Computed values

## monoclinic HfTiO₄ (hafnium titanate) (P2/c)
r2SCAN meta-GGA results
isochoric specific heat at 298 K: 0.379 J/(g K)